CaLaFeTiO6 (Pc), at 600 K by r2SCAN+U → lattice thermal conductivity κ_L 2.2 W/(m K), lattice contribution to thermal conductivity in the isotopically pure limit 2.2 W/(m K), κ_L at 100 nm grain size 2.0 W/(m K), lattice thermal diffusivity 0.68 mm²/s, volumetric heat capacity at constant volume 3.31 MJ/(m³ K), heat-capacity-weighted phonon–phonon linewidth in per cent of frequency 7.0
CrMoO3 (R-3), at 600 K by r2SCAN+U → a-axis lattice thermal conductivity 14 W/(m K), κ_L along b 14 W/(m K), lattice part of the thermal conductivity along c 17 W/(m K)
Mg2B24C (P-4n2), at 600 K by DFT (r2SCAN) → lattice thermal conductivity κ_L 6.0 W/(m K), lattice contribution to thermal conductivity in the isotopically pure limit 6.3 W/(m K), κ_L at 100 nm grain size 5.0 W/(m K), lattice thermal diffusivity 1.4 mm²/s, volumetric heat capacity at constant volume 4.36 MJ/(m³ K), heat-capacity-weighted phonon–phonon linewidth in per cent of frequency 1.4
NbO(PO4) (niobium oxyphosphate) (Pna2_1), at 300 K by DFT (r2SCAN) → a-axis lattice thermal conductivity 1.5 W/(m K), κ_L along b 1.6 W/(m K), lattice part of the thermal conductivity along c 2.4 W/(m K)
Y2MnPdO6 (P2_1/c), at 600 K by r2SCAN+U → lattice thermal conductivity κ_L 2.5 W/(m K), lattice contribution to thermal conductivity in the isotopically pure limit 2.5 W/(m K), κ_L at 100 nm grain size 2.1 W/(m K), lattice thermal diffusivity 0.74 mm²/s, volumetric heat capacity at constant volume 3.38 MJ/(m³ K), heat-capacity-weighted phonon–phonon linewidth in per cent of frequency 4.8
alpha-diniobium carbide (Pnma), at 600 K by DFT (r2SCAN) (remark: metallic, and in good metals electrons carry most of the heat; by r2SCAN, their part is 20 W/(m K) at 300 K; the lattice part leaves out scattering by electrons, so may be too high) → lattice thermal conductivity κ_L 41 W/(m K), lattice contribution to thermal conductivity in the isotopically pure limit 41 W/(m K), κ_L at 100 nm grain size 24 W/(m K), lattice thermal diffusivity 15 mm²/s, volumetric heat capacity at constant volume 2.75 MJ/(m³ K), heat-capacity-weighted phonon–phonon linewidth in per cent of frequency 0.28
ZnIn2Te2S2 (P1), at 300 K by r2SCAN+rVV10 → a-axis lattice thermal conductivity 4.3 W/(m K), κ_L along b 5.5 W/(m K), lattice part of the thermal conductivity along c 6.2 W/(m K)
TlCoUS3 (Cmcm), at 300 K by DFT (r2SCAN) → a-axis lattice thermal conductivity 1.3 W/(m K), κ_L along b 0.24 W/(m K), lattice part of the thermal conductivity along c 1.4 W/(m K)
CdGa4Sb4S (R3m), at 600 K by r2SCAN+rVV10 → a-axis lattice thermal conductivity 6.0 W/(m K), κ_L along b 6.0 W/(m K), lattice part of the thermal conductivity along c 4.0 W/(m K)
Tb3Cu3Sb4 (I-43d), at 300 K by DFT (r2SCAN) → lattice thermal conductivity κ_L 2.2 W/(m K), lattice contribution to thermal conductivity in the isotopically pure limit 2.2 W/(m K), κ_L at 100 nm grain size 1.5 W/(m K), lattice thermal diffusivity 1.2 mm²/s, volumetric heat capacity at constant volume 1.83 MJ/(m³ K), heat-capacity-weighted phonon–phonon linewidth in per cent of frequency 1.2
La3BO3N2 (Pnma), at 600 K by DFT (r2SCAN) → lattice thermal conductivity κ_L 1.7 W/(m K), lattice contribution to thermal conductivity in the isotopically pure limit 1.7 W/(m K), κ_L at 100 nm grain size 1.6 W/(m K), lattice thermal diffusivity 0.64 mm²/s, volumetric heat capacity at constant volume 2.62 MJ/(m³ K), heat-capacity-weighted phonon–phonon linewidth in per cent of frequency 5.9
BaLa2IrO6(O2) (P2/m), at 300 K by DFT (r2SCAN) → a-axis lattice thermal conductivity 3.0 W/(m K), κ_L along b 3.8 W/(m K), lattice part of the thermal conductivity along c 2.5 W/(m K)
MgCrF4 (C2/c), at 600 K by r2SCAN+U → a-axis lattice thermal conductivity 3.1 W/(m K), κ_L along b 1.3 W/(m K), lattice part of the thermal conductivity along c 3.1 W/(m K)
Sr5P4 (Cmce), at 600 K by r2SCAN+rVV10 → a-axis lattice thermal conductivity 1.2 W/(m K), κ_L along b 1.1 W/(m K), lattice part of the thermal conductivity along c 1.3 W/(m K)
InBr3 (indium(III) bromide) (C2/m), at 300 K by r2SCAN+rVV10 → a-axis lattice thermal conductivity 2.0 W/(m K), κ_L along b 1.9 W/(m K), lattice part of the thermal conductivity along c 0.77 W/(m K)
HfTi2Pd4Sb4 (I-42m), at 600 K by DFT (r2SCAN) → a-axis lattice thermal conductivity 4.0 W/(m K), κ_L along b 4.0 W/(m K), lattice part of the thermal conductivity along c 4.1 W/(m K)
BaCa2V2O8 (R-3), at 600 K by DFT (r2SCAN) → lattice thermal conductivity κ_L 1.4 W/(m K), lattice contribution to thermal conductivity in the isotopically pure limit 1.4 W/(m K), κ_L at 100 nm grain size 1.3 W/(m K), lattice thermal diffusivity 0.51 mm²/s, volumetric heat capacity at constant volume 2.79 MJ/(m³ K), heat-capacity-weighted phonon–phonon linewidth in per cent of frequency 6.4
Ca3VN3 (Cmcm), at 600 K by DFT (r2SCAN) → a-axis lattice thermal conductivity 3.4 W/(m K), κ_L along b 4.0 W/(m K), lattice part of the thermal conductivity along c 4.7 W/(m K)
Yb2O2(CN2) (P-3m1), at 300 K by DFT (r2SCAN) → a-axis lattice thermal conductivity 10 W/(m K), κ_L along b 10 W/(m K), lattice part of the thermal conductivity along c 4.8 W/(m K)
Cu2Ge2AsP3 (C2), at 300 K by DFT (r2SCAN) (remark: metallic, and in good metals electrons carry most of the heat; the lattice part leaves out scattering by electrons, so may be too high) → a-axis lattice thermal conductivity 17 W/(m K), κ_L along b 13 W/(m K), lattice part of the thermal conductivity along c 16 W/(m K)
BaSb (P-6m2), at 300 K by r2SCAN+rVV10 → lattice thermal conductivity κ_L 2.1 W/(m K), lattice contribution to thermal conductivity in the isotopically pure limit 2.1 W/(m K), κ_L at 100 nm grain size 1.5 W/(m K), lattice thermal diffusivity 2.2 mm²/s, volumetric heat capacity at constant volume 0.95 MJ/(m³ K), heat-capacity-weighted phonon–phonon linewidth in per cent of frequency 1.7
BaSrAg2P2 (P-3m1), at 600 K by r2SCAN+rVV10 → lattice thermal conductivity κ_L 1.8 W/(m K), lattice contribution to thermal conductivity in the isotopically pure limit 1.8 W/(m K), κ_L at 100 nm grain size 1.5 W/(m K), lattice thermal diffusivity 1.1 mm²/s, volumetric heat capacity at constant volume 1.69 MJ/(m³ K), heat-capacity-weighted phonon–phonon linewidth in per cent of frequency 3.0
SrTiGeO5 (P2_1/c), at 300 K by DFT (r2SCAN) → a-axis lattice thermal conductivity 4.4 W/(m K), κ_L along b 3.7 W/(m K), lattice part of the thermal conductivity along c 3.3 W/(m K)
LiUNbO6 (P2_1/c), at 300 K by DFT (r2SCAN) → lattice thermal conductivity κ_L 3.4 W/(m K), lattice contribution to thermal conductivity in the isotopically pure limit 3.4 W/(m K), κ_L at 100 nm grain size 2.6 W/(m K), lattice thermal diffusivity 1.4 mm²/s, volumetric heat capacity at constant volume 2.35 MJ/(m³ K), heat-capacity-weighted phonon–phonon linewidth in per cent of frequency 3.6
BaGaAsO (P63mc), at 600 K by DFT (r2SCAN) → lattice thermal conductivity κ_L 3.0 W/(m K), lattice contribution to thermal conductivity in the isotopically pure limit 3.0 W/(m K), κ_L at 100 nm grain size 2.3 W/(m K), lattice thermal diffusivity 1.7 mm²/s, volumetric heat capacity at constant volume 1.75 MJ/(m³ K), heat-capacity-weighted phonon–phonon linewidth in per cent of frequency 2.8
Co2TeO6 (P42/mnm), at 600 K by r2SCAN+U → lattice thermal conductivity κ_L 17 W/(m K), lattice contribution to thermal conductivity in the isotopically pure limit 18 W/(m K), κ_L at 100 nm grain size 12 W/(m K), lattice thermal diffusivity 4.5 mm²/s, volumetric heat capacity at constant volume 3.86 MJ/(m³ K), heat-capacity-weighted phonon–phonon linewidth in per cent of frequency 1.2
Ba2HfZrN4 (P4mm), at 300 K by DFT (r2SCAN) → lattice thermal conductivity κ_L 5.2 W/(m K), lattice contribution to thermal conductivity in the isotopically pure limit 5.3 W/(m K), κ_L at 100 nm grain size 4.0 W/(m K), lattice thermal diffusivity 2.8 mm²/s, volumetric heat capacity at constant volume 1.89 MJ/(m³ K), heat-capacity-weighted phonon–phonon linewidth in per cent of frequency 1.8
VO2 (vanadium dioxide) (C2/m), at 600 K by r2SCAN+U → lattice thermal conductivity κ_L 9.3 W/(m K), lattice contribution to thermal conductivity in the isotopically pure limit 9.3 W/(m K), κ_L at 100 nm grain size 7.1 W/(m K), lattice thermal diffusivity 2.7 mm²/s, volumetric heat capacity at constant volume 3.41 MJ/(m³ K), heat-capacity-weighted phonon–phonon linewidth in per cent of frequency 3.3
spinel magnesium thiochromite, at 600 K by DFT (r2SCAN) → lattice thermal conductivity κ_L 9.5 W/(m K), lattice contribution to thermal conductivity in the isotopically pure limit 9.6 W/(m K), κ_L at 100 nm grain size 5.6 W/(m K), lattice thermal diffusivity 4.5 mm²/s, volumetric heat capacity at constant volume 2.12 MJ/(m³ K), heat-capacity-weighted phonon–phonon linewidth in per cent of frequency 1.1
monoclinic libethenite (copper hydroxyphosphate), at 300 K by DFT (r2SCAN) → lattice thermal conductivity κ_L 1.1 W/(m K), lattice contribution to thermal conductivity in the isotopically pure limit 1.1 W/(m K), κ_L at 100 nm grain size 1.0 W/(m K), volumetric heat capacity at constant volume 2.44 MJ/(m³ K)
MgNi4O8 (R-3m), at 300 K by r2SCAN+U → a-axis lattice thermal conductivity 44 W/(m K), κ_L along b 44 W/(m K), lattice part of the thermal conductivity along c 9.7 W/(m K)
Cu3PSe4 (copper selenophosphate) (I-42m), at 300 K by DFT (r2SCAN) → a-axis lattice thermal conductivity 3.4 W/(m K), κ_L along b 3.4 W/(m K), lattice part of the thermal conductivity along c 3.3 W/(m K)